DD-PBE0 predicts that trigonal Al2PAs [No. 156] (pressurized to 0.5 GPa) has a calculated smallest direct gap of 2.623 eV.
HSE06 gives SrBeO2 [P3121] a calculated band gap of 6.29 eV.